Simulation summary

## Ge8Hf2LuSc [Cm, monoclinic]
r2SCAN+SOC results
unit-cell volume (Z = 2): 441.7 Å³
volume per atom: 18.40 Å³

## TiReSi [P-62m]
DFT-PBE results
unit-cell volume (Z = 3): 130.2 Å³

## c-silicon
rev-vdW-DF2 results
unit-cell volume: 162.5 Å³
number of atoms in the cell: 8

## IO2Rb [Cmcm, orthorhombic]
MACE-MPA-0 (machine-learned potential) results
remark: doubtful: it relaxed to a cell whose proportions differ from the given one's by over 8%
unit-cell volume: 370.7 Å³
number of formula units Z: 4
volume per atom: 23.17 Å³

## Fe2Pt7 [P-31m, trigonal]
DFT-PBEsol results
unit-cell volume: 129.8 Å³
number of atoms in the cell: 9

## AlInTe2 [Cm, monoclinic]
DFT (r2SCAN) results
unit-cell volume: 525.3 Å³
number of formula units Z: 4

## NaNbS2 [P6_3/mmc, hexagonal]
PET-OMAD-S (machine-learned potential) results
unit-cell volume: 140.3 Å³
number of formula units Z: 2

## Ca5N2SeS [Cm]
SevenNet-0 (machine-learned potential) results
unit-cell volume: 391.8 Å³
number of formula units Z: 2

## B2Mg2NbRh5 [P4/mbm, tetragonal]
DFT (r2SCAN) results
unit-cell volume: 266.6 Å³
number of formula units Z: 2
volume per atom: 13.33 Å³

## KReF6 [R-3m]
SevenNet-l3i5 (machine-learned potential) results
unit-cell volume (hexagonal axes, 24 atoms): 401.0 Å³

## BaAu2SiS4 [I222]
r2SCAN+rVV10 results
unit-cell volume: 383.8 Å³
number of formula units Z: 2

## ordered Mg2Si0.5Ge0.5 [P4/mmm, tetragonal]
PET-OMAD-S (machine-learned potential) results
unit-cell volume: 127.5 Å³
number of atoms in the cell: 6
volume per atom: 21.24 Å³

## SrCuSn2 [Cmcm]
DFT (r2SCAN) results
unit-cell volume: 407.5 Å³
number of formula units Z: 4

## TiCoGe [P63/mmc]
PET-OMat-S (machine-learned potential) results
unit-cell volume (Z = 2): 81.26 Å³
volume per atom: 13.54 Å³

## Ru2Si3 [P63/mmc]
PET-OMat-S (machine-learned potential) results
unit-cell volume: 149.7 Å³
number of atoms in the cell: 10
volume per atom: 14.97 Å³

## Cu4HfLi [F-43m, cubic]
DFT (r2SCAN) results
unit-cell volume: 325.7 Å³
number of formula units Z: 4